DFT results

Ga<sub>2</sub>Te<sub>5</sub> (Cmc2<sub>1</sub>), electrons in the conduction band; HSE06 + spin-orbit coupling; largest ratio of power factor to scattering time at 300 K: 15 ×10¹⁰ W/(m K² s); largest ratio of power factor to scattering time at 600 K: 26 ×10¹⁰ W/(m K² s); largest ratio of power factor to scattering time at 900 K: 34 ×10¹⁰ W/(m K² s)
Rb3TlO3 (P21/c), holes; r²SCAN + spin-orbit coupling (remark: The holes are so heavy that they may hop rather than move in bands, which the calculation assumes); largest ratio of power factor to scattering time at 600 K: 1.8 ×10¹⁰ W/(m K² s); largest ratio of power factor to scattering time at 900 K: 1.8 ×10¹⁰ W/(m K² s)
SrP (P-62m), electrons in the conduction band; r²SCAN + spin-orbit coupling (remark: The undoped crystal's own electrons and holes change the coefficient by 10 μV/K or more up to 10¹⁸ per cm³ at 900 K, and the second set's often at heavier doping and lower temperature too. Those values hang on the gap, and on giving electrons and holes the same relaxation time. r2SCAN usually makes a gap too narrow. HSE06 gives these bands a gap of 1.12 eV); maximum PF/τ at 300 K with a Seebeck coefficient of at least 100 μV/K in magnitude: 5.3 ×10¹⁰ W/(m K² s); maximum PF/τ at 600 K with a Seebeck coefficient of at least 100 μV/K in magnitude: 27 ×10¹⁰ W/(m K² s)
CuAl(SO4)2 (C2/m), electrons; r²SCAN + spin-orbit coupling; largest ratio of power factor to scattering time at 300 K: 3.4 ×10¹⁰ W/(m K² s); largest ratio of power factor to scattering time at 600 K: 9.1 ×10¹⁰ W/(m K² s); largest ratio of power factor to scattering time at 900 K: 16 ×10¹⁰ W/(m K² s)
Al<sub>7</sub>BN<sub>8</sub> (Cm), hole carriers; r²SCAN + spin-orbit coupling; maximum PF/τ at 300 K with a Seebeck coefficient of at least 100 μV/K in magnitude: 7.8 ×10¹⁰ W/(m K² s)
alpha-SrSi<sub>2</sub>, electrons in the conduction band; HSE06 + spin-orbit coupling; largest ratio of power factor to scattering time at 300 K: 17 ×10¹⁰ W/(m K² s); largest ratio of power factor to scattering time at 600 K: 24 ×10¹⁰ W/(m K² s); largest ratio of power factor to scattering time at 900 K: 28 ×10¹⁰ W/(m K² s)
TlBSe<sub>3</sub> (Cc), hole carriers; r²SCAN + spin-orbit coupling (remark: The undoped crystal's own electrons and holes change the coefficient by 10 μV/K or more up to 10¹⁸ per cm³ at 900 K, and the second set's often at heavier doping and lower temperature too. Those values hang on the gap, and on giving electrons and holes the same relaxation time. r2SCAN usually makes a gap too narrow. HSE06 gives these bands a gap of 1.56 eV); largest ratio of power factor to scattering time at 300 K: 5.6 ×10¹⁰ W/(m K² s); largest ratio of power factor to scattering time at 600 K: 14 ×10¹⁰ W/(m K² s); largest ratio of power factor to scattering time at 900 K: 21 ×10¹⁰ W/(m K² s)
Sr2CaAs2 (Ibam), electrons; HSE06 + spin-orbit coupling; maximum PF/τ at 300 K with a Seebeck coefficient of at least 100 μV/K in magnitude: 1.9 ×10¹⁰ W/(m K² s); maximum PF/τ at 600 K with a Seebeck coefficient of at least 100 μV/K in magnitude: 15 ×10¹⁰ W/(m K² s)
Ag<sub>2</sub>SnF<sub>6</sub> (P4<sub>2</sub>/mnm), hole carriers; r²SCAN + spin-orbit coupling (remark: The undoped crystal's own electrons and holes change the coefficient by 10 μV/K or more up to 10¹⁸ per cm³ at 900 K, and the second set's often at heavier doping and lower temperature too. Those values hang on the gap, and on giving electrons and holes the same relaxation time. r2SCAN usually makes a gap too narrow. HSE06 gives these bands a gap of 3.17 eV; The holes are so heavy that they may hop rather than move in bands, which the calculation assumes); largest ratio of power factor to scattering time at 300 K: 14 ×10¹⁰ W/(m K² s); largest ratio of power factor to scattering time at 600 K: 14 ×10¹⁰ W/(m K² s); largest ratio of power factor to scattering time at 900 K: 12 ×10¹⁰ W/(m K² s)
Cd<sub>2</sub>B<sub>2</sub>O<sub>5</sub> (P-1), hole carriers; r²SCAN + spin-orbit coupling; largest ratio of power factor to scattering time at 300 K: 13 ×10¹⁰ W/(m K² s)
RhSbP (P2<sub>1</sub>/c), hole carriers; HSE06 + spin-orbit coupling; maximum PF/τ at 300 K with a Seebeck coefficient of at least 100 μV/K in magnitude: 17 ×10¹⁰ W/(m K² s)
CsCu<sub>2</sub>Sc<sub>3</sub>Te<sub>6</sub> (C2/m), electrons in the conduction band; HSE06 + spin-orbit coupling; maximum PF/τ at 300 K with a Seebeck coefficient of at least 100 μV/K in magnitude: 12 ×10¹⁰ W/(m K² s)
Ca2SeS (R-3m), holes; HSE06 + spin-orbit coupling; maximum PF/τ at 300 K with a Seebeck coefficient of at least 100 μV/K in magnitude: 4.8 ×10¹⁰ W/(m K² s)
Zn<sub>2</sub>Ge<sub>2</sub>As<sub>3</sub>P (C2), electrons in the conduction band; r²SCAN + spin-orbit coupling (remark: The undoped crystal's own electrons and holes change the coefficient by 10 μV/K or more up to 10¹⁸ per cm³ at 900 K, and the second set's often at heavier doping and lower temperature too. Those values hang on the gap, and on giving electrons and holes the same relaxation time. r2SCAN usually makes a gap too narrow. HSE06 gives these bands a gap of 1.30 eV); maximum PF/τ at 300 K with a Seebeck coefficient of at least 100 μV/K in magnitude: 11 ×10¹⁰ W/(m K² s); maximum PF/τ at 600 K with a Seebeck coefficient of at least 100 μV/K in magnitude: 48 ×10¹⁰ W/(m K² s)
La3Ga3Al2SnO14 (P321), electrons; r²SCAN + spin-orbit coupling; largest ratio of power factor to scattering time at 300 K: 2.7 ×10¹⁰ W/(m K² s); largest ratio of power factor to scattering time at 600 K: 7.3 ×10¹⁰ W/(m K² s); largest ratio of power factor to scattering time at 900 K: 12 ×10¹⁰ W/(m K² s)
AuAsS (Pca21), holes; r²SCAN + spin-orbit coupling (remark: The undoped crystal's own electrons and holes change the coefficient by 10 μV/K or more up to 10¹⁸ per cm³ at 600 K and up to 10¹⁹ at 900 K, and the second set's often at heavier doping and lower temperature too. Those values hang on the gap, and on giving electrons and holes the same relaxation time. r2SCAN usually makes a gap too narrow. HSE06 gives these bands a gap of 0.84 eV); largest ratio of power factor to scattering time at 300 K: 15 ×10¹⁰ W/(m K² s); largest ratio of power factor to scattering time at 600 K: 34 ×10¹⁰ W/(m K² s); largest ratio of power factor to scattering time at 900 K: 49 ×10¹⁰ W/(m K² s)